Computed values

DFT-r2SCAN gives Mn<sub>2</sub>VPN<sub>4</sub> in P2<sub>1</sub> a volume of the unit cell (16 atoms) of 176.3 Å³ and a volume per atom of 11.02 Å³.
MACE-MPA-0 (machine-learned potential) predicts that α-zirconium monosilicide in Pnma has a conventional cell volume of 140.8 Å³ and a number of atoms in the cell of 8.
DFT-HSE06 gives Zn2GeO4 in R-3 a conventional cell volume (hexagonal axes) of 1691 Å³, a number of formula units Z of 18 and a volume per atom of 13.42 Å³.
revPBE gives Ba4Au3Ge20 in Pm-3n a unit cell volume of 1350 Å³ and a number of formula units Z of 2.